When K3LaAc2S6 (C2/m) is calculated with r2SCAN+SOC, the E_g (r2SCAN+SOC) is 3.08 eV.